formula & symmetry & theory & result \\
\hline
monoclinic HfSc$_{2}$YAs$_{4}$ & P2/m & r²SCAN & bare Drude plasma energy 4.01 eV; ħω of the lowest plasmon 17.54 eV; solar absorptance α$_{s}$ (opaque) 59 %; visible transmittance T$_{vis}$ at a film thickness of 10 nm 35 %; width of the hyperbolic region 0.00 eV; mean imaginary part of the interband dielectric function from 800 to 2500 nm 6.2 \\
orthorhombic Ru$_{6}$TiSi$_{5}$ & Cmmm & r²SCAN & bare Drude plasma energy 2.63 eV; minimum unscreened plasma energy over polarizations 2.05 eV; ħω of the lowest plasmon 23.97 eV; solar absorptance α$_{s}$ (opaque) 53 %; visible transmittance T$_{vis}$ at a film thickness of 10 nm 26 %; width of the hyperbolic region 0.00 eV \\
monoclinic RuRhTe$_{4}$ & P2$_{1}$/c & r²SCAN & bare Drude plasma energy 2.66 eV; minimum unscreened plasma energy over polarizations 2.31 eV; ħω of the lowest plasmon 6.01 eV; solar absorptance α$_{s}$ (opaque) 55 %; visible transmittance T$_{vis}$ at a film thickness of 10 nm 20 %; width of the hyperbolic region 0.00 eV \\
Zr4RhSi & I422 & r²SCAN & bare Drude plasma energy 2.72 eV; minimum unscreened plasma energy over polarizations 1.87 eV; ħω of the lowest plasmon 17.30 eV; plasmonic FOM (−Re ε/Im ε) at 633 nm 0.45; solar absorptance α$_{s}$ (opaque) 37 %; visible transmittance T$_{vis}$ at a film thickness of 10 nm 26 % \\
LaScMgGa & F-43m & r²SCAN & bare Drude plasma energy 2.78 eV; ħω of the lowest plasmon 12.36 eV; plasmonic FOM (−Re ε/Im ε) at 633 nm 0.00; solar absorptance α$_{s}$ (opaque) 43 %; visible transmittance T$_{vis}$ at a film thickness of 10 nm 20 %; mean imaginary part of the interband dielectric function from 800 to 2500 nm 29 \\
Ca3Ga3Al2 & Cmcm & r²SCAN & bare Drude plasma energy 2.80 eV; minimum unscreened plasma energy over polarizations 1.95 eV; ħω of the lowest plasmon 12.85 eV; plasmonic FOM (−Re ε/Im ε) at 633 nm 0.02; solar absorptance α$_{s}$ (opaque) 43 %; visible transmittance T$_{vis}$ at a film thickness of 10 nm 20 % \\
CaLa2Pt & Cmcm & r²SCAN & bare Drude plasma energy 2.44 eV; minimum unscreened plasma energy over polarizations 2.28 eV; ħω of the lowest plasmon 10.63 eV; plasmonic FOM (−Re ε/Im ε) at 633 nm 0.49; solar absorptance α$_{s}$ (opaque) 39 %; visible transmittance T$_{vis}$ at a film thickness of 10 nm 34 % \\
rhombohedral GaAu$_{4}$Mg$_{2}$Ca & R-3m & r²SCAN & bare Drude plasma energy 5.85 eV; minimum unscreened plasma energy over polarizations 5.69 eV; plasmonic FOM (−Re ε/Im ε) at 633 nm 0.51; solar absorptance α$_{s}$ (opaque) 27 %; visible transmittance T$_{vis}$ at a film thickness of 10 nm 19 % \\
MoSi2-type Au2Al & I4/mmm & r²SCAN & bare Drude plasma energy 7.57 eV; minimum unscreened plasma energy over polarizations 6.52 eV; ħω of the lowest plasmon 15.25 eV; plasmonic FOM (−Re ε/Im ε) at 633 nm 0.36; solar absorptance α$_{s}$ (opaque) 32 %; visible transmittance T$_{vis}$ at a film thickness of 10 nm 23 % \\
YCu3Ga2 & Cmmm & r²SCAN & bare Drude plasma energy 5.88 eV; minimum unscreened plasma energy over polarizations 5.69 eV; ħω of the lowest plasmon 14.53 eV; plasmonic FOM (−Re ε/Im ε) at 633 nm 0.08; solar absorptance α$_{s}$ (opaque) 39 %; visible transmittance T$_{vis}$ at a film thickness of 10 nm 29 % \\
tetragonal Pt$_{2}$HfScSr & I-4m2 & r²SCAN & bare Drude plasma energy 2.90 eV; minimum unscreened plasma energy over polarizations 2.83 eV; ħω of the lowest plasmon 12.19 eV; solar absorptance α$_{s}$ (opaque) 51 %; visible transmittance T$_{vis}$ at a film thickness of 10 nm 32 %; width of the hyperbolic region 0.00 eV \\
Sc3Hf4 & P63/m & r²SCAN & bare Drude plasma energy 2.29 eV; ħω of the lowest plasmon 15.38 eV; solar absorptance α$_{s}$ (opaque) 44 %; visible transmittance T$_{vis}$ at a film thickness of 10 nm 21 %; width of the hyperbolic region 0.00 eV; mean imaginary part of the interband dielectric function from 800 to 2500 nm 33 \\
rhombohedral BiY$_{5}$P$_{4}$ & R-3m & r²SCAN & bare Drude plasma energy 2.47 eV; minimum unscreened plasma energy over polarizations 0.67 eV; ħω of the lowest plasmon 16.05 eV; solar absorptance α$_{s}$ (opaque) 62 %; visible transmittance T$_{vis}$ at a film thickness of 10 nm 40 %; width of the hyperbolic region 0.13 eV \\
BiRh2O5 & Pnma & r²SCAN & bare Drude plasma energy 1.89 eV; minimum unscreened plasma energy over polarizations 1.15 eV; ħω of the lowest plasmon 9.66 eV; solar absorptance α$_{s}$ (opaque) 70 %; visible transmittance T$_{vis}$ at a film thickness of 10 nm 57 %; width of the hyperbolic region 0.00 eV \\
tetragonal Al$_{2}$Pt$_{2}$Ca & I4/mmm & r²SCAN & bare Drude plasma energy 6.04 eV; minimum unscreened plasma energy over polarizations 4.89 eV; ħω of the lowest plasmon 14.41 eV; plasmonic FOM (−Re ε/Im ε) at 633 nm 1.2; solar absorptance α$_{s}$ (opaque) 28 %; visible transmittance T$_{vis}$ at a film thickness of 10 nm 36 % \\
orthorhombic RhY$_{2}$ & Pnma & r²SCAN & bare Drude plasma energy 2.62 eV; minimum unscreened plasma energy over polarizations 1.95 eV; ħω of the lowest plasmon 12.13 eV; solar absorptance α$_{s}$ (opaque) 47 %; visible transmittance T$_{vis}$ at a film thickness of 10 nm 26 %; width of the hyperbolic region 0.00 eV \\
tetragonal Fe$_{4}$TiSi$_{2}$ & P4$_{2}$/mnm & r²SCAN & bare Drude plasma energy 3.08 eV; minimum unscreened plasma energy over polarizations 2.40 eV; ħω of the lowest plasmon 18.86 eV; plasmonic FOM (−Re ε/Im ε) at 633 nm 0.06; solar absorptance α$_{s}$ (opaque) 40 %; visible transmittance T$_{vis}$ at a film thickness of 10 nm 20 % \\
tetragonal Pd$_{14}$NbSb & P4/mmm & r²SCAN & bare Drude plasma energy 3.38 eV; minimum unscreened plasma energy over polarizations 3.01 eV; plasmonic FOM (−Re ε/Im ε) at 633 nm 0.39; solar absorptance α$_{s}$ (opaque) 32 %; visible transmittance T$_{vis}$ at a film thickness of 10 nm 17 %; width of the hyperbolic region 0.00 eV \\
ZrNb3C4 & Cmmm & r²SCAN & bare Drude plasma energy 5.93 eV; ħω of the lowest plasmon 17.56 eV; plasmonic FOM (−Re ε/Im ε) at 633 nm 0.03; solar absorptance α$_{s}$ (opaque) 43 %; visible transmittance T$_{vis}$ at a film thickness of 10 nm 45 %; width of the hyperbolic region 0.00 eV \\
orthorhombic ZnAu$_{3}$Ni & Cmcm & r²SCAN & bare Drude plasma energy 6.58 eV; minimum unscreened plasma energy over polarizations 5.91 eV; plasmonic FOM (−Re ε/Im ε) at 633 nm 0.37; solar absorptance α$_{s}$ (opaque) 32 %; visible transmittance T$_{vis}$ at a film thickness of 10 nm 24 %; width of the hyperbolic region 0.00 eV \\
trigonal Au$_{2}$AgSc$_{3}$ & P-3m1 & r²SCAN & bare Drude plasma energy 4.43 eV; minimum unscreened plasma energy over polarizations 4.16 eV; ħω of the lowest plasmon 11.68 eV; plasmonic FOM (−Re ε/Im ε) at 633 nm 0.46; solar absorptance α$_{s}$ (opaque) 42 %; visible transmittance T$_{vis}$ at a film thickness of 10 nm 58 % \\
hexagonal Ni$_{6}$CaSi$_{4}$ & P-6m2 & r²SCAN & bare Drude plasma energy 3.35 eV; minimum unscreened plasma energy over polarizations 2.96 eV; ħω of the lowest plasmon 18.42 eV; solar absorptance α$_{s}$ (opaque) 43 %; visible transmittance T$_{vis}$ at a film thickness of 10 nm 27 %; width of the hyperbolic region 0.00 eV \\
NbCu2 & P6/mmm & r²SCAN & bare Drude plasma energy 4.83 eV; minimum unscreened plasma energy over polarizations 2.56 eV; ħω of the lowest plasmon 15.64 eV; plasmonic FOM (−Re ε/Im ε) at 633 nm 0.09; solar absorptance α$_{s}$ (opaque) 37 %; visible transmittance T$_{vis}$ at a film thickness of 10 nm 10 % \\
orthorhombic GaSm & Cmcm & r²SCAN & bare Drude plasma energy 3.00 eV; minimum unscreened plasma energy over polarizations 2.51 eV; ħω of the lowest plasmon 13.15 eV; solar absorptance α$_{s}$ (opaque) 52 %; visible transmittance T$_{vis}$ at a film thickness of 10 nm 35 %; width of the hyperbolic region 0.00 eV \\